Formula  Symmetry  System  Method  Remark  Result  lab value
Cu2GaAlSe4  I-42m  at 300 K  r2SCAN  -  median phonon mean free path for heat conduction 150 nm; median heat-carrier speed 2.4 km/s; median lifetime of heat-carrying phonons 56 ps  -
Ba2AuN  R-3m, no. 166  conduction electrons  r2SCAN with spin–orbit coupling  The undoped crystal's own electrons and holes change the coefficient by 10 μV/K or more up to 10¹⁸ per cm³ at 600 K and up to 10¹⁹ at 900 K, and the second set's often at heavier doping and lower temperature too. Those values hang on the gap, and on giving electrons and holes the same relaxation time. r2SCAN usually makes a gap too narrow. HSE06 gives these bands a gap of 0.93 eV  S at carrier concentration 1e+18 cm⁻³ and T = 600 K -492 μV/K; S at carrier concentration 1e+19 cm⁻³ and T = 600 K -332 μV/K; S at carrier concentration 1e+20 cm⁻³ and T = 600 K -156 μV/K; S at carrier concentration 1e+21 cm⁻³ and T = 600 K -57 μV/K  -
Zr4VFe5  P4/mmm, no. 123  -  r2SCAN  -  K0 115 GPa  -
Mn3FeIr12  P4/mmm, no. 123  -  r2SCAN  -  avg. Bader charge (Mn) 1.03 e; avg. Bader charge (Fe) 0.91 e; avg. Bader charge (Ir) -0.33 e  -
Sc4Ag4AlIn3  Imm2  -  PET-OMat-S (machine-learned potential)  -  K0 74 GPa  -
Ba3Cr2O8  C2, no. 5  -  r2SCAN+U  -  crystal density 5.24 g/cm³; E_hull (compound itself excluded from the hull) -34 meV/atom  Ba3Cr2O8 (hexagonal, R-3m): density 5.25 g/cm³ (298 K)
NbRh  Pmma, no. 51  -  r2SCAN  -  number of electrons in occupied 4d states per Nb atom 4.1; band center ε_4d − EF of occupied Nb states -2.43 eV; number of electrons in occupied 4d states per Rh atom 8.2; band center ε_4d − EF of occupied Rh states -2.99 eV  -
NaZn3(H2AsO4)(AsO4)2  C2/c, no. 15  -  r2SCAN  -  energy above the hull (EAH) 0.0 meV/atom; cohesive energy 4.02 eV/atom; crystal density 4.58 g/cm³  density 4.49 g/cm³ (o'danielite, calculated from X-ray cell)
CsCuCoF6  C2/c, no. 15  (111) facet  r2SCAN  may be polar  γ_surf 0.46 J/m^2  -
C10H10Br2N2Pd  C2/m, no. 12  -  LDA  doubtful: it includes the strain energy of another functional's geometry  formation energy per atom -0.14 eV/atom  -
Al4P3As  R3m, no. 160  -  LAK  -  direction-averaged hole mass mh (harmonic mean) 0.385 m_0  -
IrCu4Ag  P3m1, no. 156  +3% [11-20] uniaxial strain  HSE06  doubtful: the average over energy may be far from the value at the Fermi level itself, and can even change the other way  density of states within about 0.2 eV of the Fermi energy 0.383 states/eV per atom  -